First-principles data

Ca1 Cd1 O2 (R-3m, #166) was studied in HSE06 hybrid DFT, where its conduction-band effective mass equals 0.31 m_0. Ir1 La1 Sr1 (P2₁/m, #11) was studied in r2SCAN meta-GGA, where its N_4d(EF) of Sr in states/(eV·Sr atom) equals 0.37, its N_5d(EF) of La in states/(eV·La atom) equals 0.45, its N_4f(EF) of La in states/(eV·La atom) equals 0.034 and its N_5d(EF) of Ir in states/(eV·Ir atom) equals 0.12. Within r2SCAN + SOC, holes in La2Be2O5 (C2/c) is found to have a Seebeck coefficient S at T = 900 K and doping concentration 1e+18 cm⁻³ of 772 uV/K, a Seebeck coefficient S at T = 900 K and doping concentration 1e+19 cm⁻³ of 574 uV/K, a Seebeck coefficient S at T = 900 K and doping concentration 1e+20 cm⁻³ of 377 uV/K and a Seebeck coefficient S at T = 900 K and doping concentration 1e+21 cm⁻³ of 188 uV/K. Ta (100) [Im-3m]/Y₆WO₁₂ (01-12) [R-3] was studied in r2SCAN+rVV10 with HSE06 band edges (remark: this method failed a lab check: a barrier's change between two metals on one substrate), where its n-type Schottky barrier equals 0.403 eV and its p-type Schottky barrier equals 4.01 eV. Within r2SCAN meta-GGA, Cu4 In2 Mg1 Mn1 (P4/mmm, #123) is found to have a magnetic moment per atom of 0.51 μB per atom. Ba4 Cu2 O7 (P2₁/c, #14) (at 600 K) was studied in r2SCAN meta-GGA, where its frequency below which phonons contribute 50% of κL in 100 nm grains equals 52 cm^-1 and its frequency below which phonons contribute 90% of κL in 100 nm grains equals 124 cm^-1. Within Boltzmann equation in the hybrid HSE06, with Mg's mass set to 65.4, Mg1 S3 Zn2 (Cmc2₁, #36) (temperature: 300, mass of: Mg, mass: 65.4) is found to have an average lattice thermal conductivity at room temperature from the Boltzmann transport equation (HSE06, mass of one element changed) of 25.00 W/(m K), a lattice thermal conductivity along the most conductive direction at room temperature from the Boltzmann transport equation (HSE06, atomic mass of one element changed) of 25.61 W/(m K), a smallest principal value of the HSE06 BTE lattice thermal conductivity tensor at room temperature with the mass of one element artificially altered of 24.53 W/(m K), a HSE06 BTE anisotropy factor of κ_lat (max/min over directions) at room temperature with the mass of one atomic species changed of 1.04, an average κL without isotope scattering at room temperature (HSE06 BTE, one element's mass modified) of 26.67 W/(m K) and a phonon ⟨Γ/ω⟩ at room temperature (HSE06, BTE, modified mass for one element) of 1.69 %. Within r2SCAN+rVV10, F8 Nb2 O1 (P2/c, #13) is found to have an electron density-of-states effective mass of 15 m_0, an effective density of states in the conduction band at room temperature of 1.5e+21 per cm³, an energy offset of the second conduction band from the first of 0.00 eV, an effective mass of holes of 36 m_0, a DOS effective mass m*_DOS (holes) of 20 m_0 and an effective density of states in the valence band at room temperature of 2.2e+21 per cm³. Cr5 Mn1 Nb6 (Immm, #71) was studied in r2SCAN meta-GGA, where its Drude plasma frequency equals 5.90 eV, its rms band velocity at the Fermi level equals 4.97 ×10⁵ m/s, its product of resistivity and mean free path equals 7.74 ×10⁻¹⁶ Ω m², its lowest plasma frequency ωp equals 5.57 eV, its ωp,max equals 6.37 eV and its product of resistivity and electron mean free path along the most favourable axis equals 6.62 ×10⁻¹⁶ Ω m². Al on Y's site next to Si on Y's site in cubic Y2O3 (Ia-3) was studied in HSE06 hybrid DFT (remark: some electrons of Al_Y–Si_Y(-2) may be the host's own; some electrons of Si_Y(-2) may be the host's own), where its binding energy (EF at the CBM, positive means attraction) equals 0.17 eV. A neutral V_La center in Al3 B4 La1 O12 (R32, #155) (La-rich) was studied in r2SCAN meta-GGA, where its unrelaxed formation energy E_f equals 15.22 eV and its net magnetic moment change Δμ equals 3 μ_B. the Zr-terminated CaZrO₃ (010) (orthorhombic perovskite type)–Pt (111) interface was studied in r2SCAN+rVV10 (remark: this method failed a lab check: a work of adhesion's change between two substrates), where its separation work equals 1.61 J/m2, its work of adhesion (capped at twice the metal surface energy) equals 1.61 J/m2 and its θc equals 103 °. Within r2SCAN, intrinsic part, bands filled at 300 K, B6 Ta4 Ti1 (Cmmm, #65) is found to have a r2SCAN spin Hall conductivity with spin polarization parallel to the spin current of 147 ħ/e S/cm and a spin-Hall conductivity (SHC) at the r²SCAN level of -957 ħ/e S/cm. Cl8 Co2 Cs1 Pu1 (R32, #155) was studied in r2SCAN+U+rVV10 shifted to the HSE06 gap, where its ordinary refractive index at 589 nm equals 1.71 and its RI at 589 nm (along c) equals 1.75. Within r2SCAN meta-GGA, Mn3 Sn2 (R-3m, #166) (remark: not the ground state; doubtful; without LO-TO splitting) is found to have a maximum zone-center phonon frequency (no LO-TO splitting) of 248 cm^-1. Sc6Ir5Zn (Immm) was studied in r2SCAN meta-GGA, where its CIELAB lightness L* equals 75, its a* value equals 6, its CIELAB b* equals 18 and its CIE 1976 a,b chroma equals 19.